First-principles data

Calculations on 211 MAX phase vanadium aluminum carbide with r²SCAN yield an average linear coefficient of thermal expansion (CTE) at 100 K of 2.3 ×10⁻⁶ K⁻¹, an average linear coefficient of thermal expansion (CTE) at 200 K of 5.5 ×10⁻⁶ K⁻¹, an average linear coefficient of thermal expansion (CTE) at 300 K of 7.0 ×10⁻⁶ K⁻¹, an average linear coefficient of thermal expansion (CTE) at 400 K of 7.8 ×10⁻⁶ K⁻¹, an average linear coefficient of thermal expansion (CTE) at 500 K of 8.2 ×10⁻⁶ K⁻¹ and an average linear coefficient of thermal expansion (CTE) at 700 K of 8.7 ×10⁻⁶ K⁻¹. Experiment gives V2AlC (P63/mmc) a linear thermal expansion coefficient of 9.4 10⁻⁶/K (211 MAX phase, polycrystal, dilatometry).
With r2SCAN+rVV10, we obtain for K2Pu2Cl7 (Cmmm) a J_s of 0.39 T and a spin polarization at the Fermi level of 100 %.
With HSE06, we obtain for L12 Pt3Ag (Pm-3m) an average DOS within approximately ±0.4 eV of the Fermi level of 0.627 states/eV per atom.
With r2SCAN+D3(BJ), we obtain for Cu1 O4 V1 Zn1 (Cmcm, no. 63) a static dielectric constant ε_0 of 16.2.
Calculations on Cl6 Na2 Sn1 Zn1 (R3, no. 146) with WC yield an average electron effective mass of 0.70 m₀.
Calculations on an O self-interstitial (O_i) in breyite (calcium metasilicate) (P-1, no. 2) with r2SCAN with HSE06 band edges yield an emission linewidth at 300 K for electron capture by the -1 charge state of 0.88 eV.
With r2SCAN and HSE06, we obtain for tetragonal gadolinium molybdate a frequency of the strongest IR mode of 848 cm⁻¹, a maximum IR mode intensity of 4085 km/mol, a sum of infrared (IR) band intensities of 14672 km/mol and a frequency of the highest polar LO mode of 1003 cm⁻¹.
Calculations on r-boron nitride (R3m, no. 160) (at 4.5 GPa) with LDA yield an average electron effective mass of 0.46 m₀.